r2SCAN+rVV10 run on cubic Li3PSe4 (lithium tetraselenophosphate) in P-43m finished: B/G = 2.22, longitudinal elastic wave velocity (vl) = 2.47 km s⁻¹, transverse acoustic velocity = 1.31 km s⁻¹, average sound speed v_avg = 1.47 km s⁻¹, θD = 141 K, minimum lattice thermal conductivity κ_min = 0.30 W m⁻¹ K⁻¹
r2SCAN+rVV10 run on orthorhombic HgSe (mercury(II) selenide) in Pnma finished: B/G = 3.33, longitudinal elastic wave velocity (vl) = 2.04 km s⁻¹, transverse acoustic velocity = 0.95 km s⁻¹, average sound speed v_avg = 1.07 km s⁻¹, θD = 105 K, minimum lattice thermal conductivity κ_min = 0.24 W m⁻¹ K⁻¹ [expt.: HgSe (F-43m): Debye temperature 151 K]
DFT (r2SCAN) run on BaGd2Si3O10 in P21/m finished: B/G = 2.70, longitudinal elastic wave velocity (vl) = 5.15 km s⁻¹, transverse acoustic velocity = 2.56 km s⁻¹, average sound speed v_avg = 2.87 km s⁻¹, θD = 356 K, minimum lattice thermal conductivity κ_min = 0.99 W m⁻¹ K⁻¹
r2SCAN+U run on triclinic CrTiF6 in P-1 finished: B/G = 0.87, longitudinal elastic wave velocity (vl) = 4.76 km s⁻¹, transverse acoustic velocity = 3.20 km s⁻¹, average sound speed v_avg = 3.50 km s⁻¹, θD = 449 K, minimum lattice thermal conductivity κ_min = 1.2 W m⁻¹ K⁻¹